MACE-MPA-0 (machine-learned potential) predicts that CdZnSn<sub>2</sub>O<sub>6</sub> in R3, no. 146 has a unit cell volume (hexagonal axes) of 379.7 Å³ and a number of formula units Z of 3.